Computed values

- Pd6ZrMg5 in Immm: DFT (r2SCAN) bulk elastic modulus 108 GPa
- Ba3LaB24 in P4/mmm: DFT (r2SCAN) bulk elastic modulus 159 GPa